Calculated properties

GW (G0W0 from r²SCAN) gives Ge8Te7Se [R3m] a quasiparticle weight at the valence band maximum of 0.76, a quasiparticle weight at the conduction band minimum of 0.77 and a calculated E_gap with SO coupling of 0.52 eV. GW (G0W0 from r²SCAN) predicts that CaTiF6 [Fm-3m] has a quasiparticle weight at the valence band maximum of 0.77 and a quasiparticle weight at the conduction band minimum of 0.78. GW (G0W0 from r²SCAN) predicts that monoclinic Cu2SiS3 has a quasiparticle weight at the valence band maximum of 0.72 and a quasiparticle weight at the conduction band minimum of 0.78. GW (G0W0 from r²SCAN) gives sulvanite-type copper tantalum selenide [P-43m] a quasiparticle weight at the valence band maximum of 0.73 and a quasiparticle weight at the conduction band minimum of 0.76.